Calculated properties

When RhSbO4 [I41md] is calculated with r2SCAN meta-GGA, the density ρ is 7.15 g/cc, the E$_{hull}$ (compound itself excluded from the hull) is -43 meV per atom and the energy of cohesion is 4.53 eV per atom.